CuAu-ordered GaAs₀.₅P₀.₅ (No. 115) by HSE06 + SOC => undoped Seebeck coefficient α at 900 K (scattering rate ∝ DOS) -342 uV/K
monoclinic Sb₂Te₃ (No. 12) by HSE06 + SOC => undoped Seebeck coefficient α at room temperature (scattering rate ∝ DOS) -61 uV/K, undoped Seebeck coefficient α at 600 K (scattering rate ∝ DOS) -26 uV/K, undoped Seebeck coefficient α at 900 K (scattering rate ∝ DOS) -56 uV/K
ScCuSi (Pnma) by r²SCAN + SOC (remark: The undoped crystal's own electrons and holes change the coefficient by 10 μV/K or more up to 10²¹ per cm³ at 300 K, up to 10²¹ at 600 K and up to 10²¹ at 900 K, and the second set's often at heavier doping and lower temperature too. Those values hang on the overlap, and on giving electrons and holes the same relaxation time. r2SCAN can close a real gap. HSE06 gives these bands no gap) => undoped Seebeck coefficient α at room temperature (scattering rate ∝ DOS) 0 uV/K, undoped Seebeck coefficient α at 600 K (scattering rate ∝ DOS) 2 uV/K, undoped Seebeck coefficient α at 900 K (scattering rate ∝ DOS) 6 uV/K
LiGe (I41/a) by r²SCAN + SOC (remark: The undoped crystal's own electrons and holes change the coefficient by 10 μV/K or more up to 10²⁰ per cm³ at 300 K, up to 10²⁰ at 600 K and up to 10²⁰ at 900 K, and the second set's often at heavier doping and lower temperature too. Those values, of which some even have their sign reversed, hang on the overlap, and on giving electrons and holes the same relaxation time. r2SCAN can close a real gap. HSE06 gives these bands no gap) => undoped Seebeck coefficient α at room temperature (scattering rate ∝ DOS) 25 uV/K, undoped Seebeck coefficient α at 600 K (scattering rate ∝ DOS) 45 uV/K, undoped Seebeck coefficient α at 900 K (scattering rate ∝ DOS) 47 uV/K
orthorhombic ReP₃ (No. 62) by r²SCAN + SOC (remark: The undoped crystal's own electrons and holes change the coefficient by 10 μV/K or more up to 10¹⁸ per cm³ at 300 K, up to 10²⁰ at 600 K and up to 10²⁰ at 900 K, and the second set's often at heavier doping and lower temperature too. Those values, of which some even have their sign reversed, hang on the gap, and on giving electrons and holes the same relaxation time. r2SCAN usually makes a gap too narrow) => undoped Seebeck coefficient α at room temperature (scattering rate ∝ DOS) 162 uV/K, undoped Seebeck coefficient α at 600 K (scattering rate ∝ DOS) 82 uV/K, undoped Seebeck coefficient α at 900 K (scattering rate ∝ DOS) 51 uV/K
hexagonal AuNaTe (No. 194) by r²SCAN + SOC (remark: The undoped crystal's own electrons and holes change the coefficient by 10 μV/K or more up to 10²⁰ per cm³ at 300 K, up to 10²⁰ at 600 K and up to 10²⁰ at 900 K, and the second set's often at heavier doping and lower temperature too. Those values, of which some even have their sign reversed, hang on the overlap, and on giving electrons and holes the same relaxation time. r2SCAN can close a real gap) => undoped Seebeck coefficient α at room temperature (scattering rate ∝ DOS) -104 uV/K, undoped Seebeck coefficient α at 600 K (scattering rate ∝ DOS) -93 uV/K, undoped Seebeck coefficient α at 900 K (scattering rate ∝ DOS) -80 uV/K
hexagonal MoZnN₂ (No. 186) by r²SCAN + SOC (remark: The undoped crystal's own electrons and holes change the coefficient by 10 μV/K or more up to 10¹⁹ per cm³ at 300 K, up to 10²⁰ at 600 K and up to 10²⁰ at 900 K, and the second set's often at heavier doping and lower temperature too. Those values, of which some even have their sign reversed, hang on the gap, and on giving electrons and holes the same relaxation time. r2SCAN usually makes a gap too narrow. HSE06 gives these bands a gap of 0.53 eV) => undoped Seebeck coefficient α at 600 K (scattering rate ∝ DOS) 63 uV/K, undoped Seebeck coefficient α at 900 K (scattering rate ∝ DOS) 60 uV/K
orthorhombic Ba₃P₄ (No. 43) by r²SCAN + SOC (remark: The undoped crystal's own electrons and holes change the coefficient by 10 μV/K or more up to 10¹⁸ per cm³ at 600 K and up to 10¹⁹ at 900 K, and the second set's often at heavier doping and lower temperature too. Those values, of which some even have their sign reversed, hang on the gap, and on giving electrons and holes the same relaxation time. r2SCAN usually makes a gap too narrow. HSE06 gives these bands a gap of 1.09 eV) => undoped Seebeck coefficient α at room temperature (scattering rate ∝ DOS) -137 uV/K, undoped Seebeck coefficient α at 600 K (scattering rate ∝ DOS) -153 uV/K, undoped Seebeck coefficient α at 900 K (scattering rate ∝ DOS) -194 uV/K
trigonal Mg₂CaSb₂ (No. 164) by HSE06 + SOC => undoped Seebeck coefficient α at 600 K (scattering rate ∝ DOS) 534 uV/K, undoped Seebeck coefficient α at 900 K (scattering rate ∝ DOS) 289 uV/K
MgSnTe2 (R-3m) by HSE06 + SOC => undoped Seebeck coefficient α at room temperature (scattering rate ∝ DOS) 3 uV/K, undoped Seebeck coefficient α at 600 K (scattering rate ∝ DOS) 20 uV/K, undoped Seebeck coefficient α at 900 K (scattering rate ∝ DOS) 23 uV/K
Li7Sn2 (Cmmm) by r²SCAN + SOC (remark: The undoped crystal's own electrons and holes change the coefficient by 10 μV/K or more up to 10²⁰ per cm³ at 300 K, up to 10²¹ at 600 K and up to 10²¹ at 900 K, and the second set's often at heavier doping and lower temperature too. Those values, of which some even have their sign reversed, hang on the overlap, and on giving electrons and holes the same relaxation time. r2SCAN can close a real gap. HSE06 gives these bands no gap) => undoped Seebeck coefficient α at room temperature (scattering rate ∝ DOS) -3 uV/K, undoped Seebeck coefficient α at 600 K (scattering rate ∝ DOS) -12 uV/K, undoped Seebeck coefficient α at 900 K (scattering rate ∝ DOS) -16 uV/K
orthorhombic LaAsTe (No. 62) by r²SCAN + SOC (remark: The undoped crystal's own electrons and holes change the coefficient by 10 μV/K or more up to 10¹⁸ per cm³ at 300 K, up to 10¹⁹ at 600 K and up to 10²⁰ at 900 K, and the second set's often at heavier doping and lower temperature too. Those values hang on the gap, and on giving electrons and holes the same relaxation time. r2SCAN usually makes a gap too narrow. HSE06 gives these bands a gap of 0.39 eV) => undoped Seebeck coefficient α at room temperature (scattering rate ∝ DOS) -305 uV/K, undoped Seebeck coefficient α at 600 K (scattering rate ∝ DOS) -155 uV/K, undoped Seebeck coefficient α at 900 K (scattering rate ∝ DOS) -89 uV/K
monoclinic Ag₃SiP₇ (No. 11) by HSE06 + SOC => undoped Seebeck coefficient α at 600 K (scattering rate ∝ DOS) -317 uV/K, undoped Seebeck coefficient α at 900 K (scattering rate ∝ DOS) -165 uV/K
DyAgTe2 (P-421m) by r²SCAN + SOC (remark: The undoped crystal's own electrons and holes change the coefficient by 10 μV/K or more up to 10¹⁸ per cm³ at 900 K, and the second set's often at heavier doping and lower temperature too. Those values hang on the gap, and on giving electrons and holes the same relaxation time. r2SCAN usually makes a gap too narrow. In the DFT code and without spin-orbit coupling, HSE06 gives these bands a gap of 1.42 eV) => undoped Seebeck coefficient α at 600 K (scattering rate ∝ DOS) 412 uV/K, undoped Seebeck coefficient α at 900 K (scattering rate ∝ DOS) 250 uV/K
KBa4Sb3O (I4/mcm) by HSE06 + SOC => undoped Seebeck coefficient α at 900 K (scattering rate ∝ DOS) -786 uV/K
BaCa2Ti2H14 (I4/mmm) by r²SCAN + SOC => undoped Seebeck coefficient α at 900 K (scattering rate ∝ DOS) -210 uV/K